Crystal & Space group & System & Method & Result \\
\hline
Hf$_3$Ni$_3$Ge$_2$Si & No. 189 & +1.2% biaxial strain in the (10-10) plane & r2SCAN & density of states within about 0.2 eV of the Fermi level 0.459 states/eV per atom; energy relative to the unstrained cell 3.430 meV/atom; mean in-plane stress, positive in tension 3.093 GPa \\
Ga$_3$AlPBi$_3$ & No. 25 & on the lattice of Ga3AlPSb3 & HSE06 & density of states within about 0.2 eV of the Fermi level 0.012 states/eV per atom \\
intermetallic YHfCu$_4$Al$_2$ & No. 187 & - & rVV10 & density of states within about 0.2 eV of the Fermi level 0.396 states/eV per atom \\
intermetallic Ni$_2$AuAgIn$_4$ & No. 10 & - & WC & density of states within about 0.2 eV of the Fermi level 0.426 states/eV per atom \\
TaIrAl & P-62m & - & r2SCAN & density of states within about 0.2 eV of the Fermi level 0.363 states/eV per atom \\
intermetallic Mo$_3$Pt$_5$ & No. 25 & - & HSE06 & density of states within about 0.2 eV of the Fermi level 0.614 states/eV per atom \\
yttrium gallium carbide Y$_2$GaC & No. 166 & - & rMS-RPBEl & density of states within about 0.2 eV of the Fermi level 0.794 states/eV per atom; mean Fermi velocity 3.209 10⁵ m/s \\
magnesium mercury oxide MgHg$_3$O$_4$ & No. 65 & - & HSE06 & density of states within about 0.2 eV of the Fermi level 0.056 states/eV per atom \\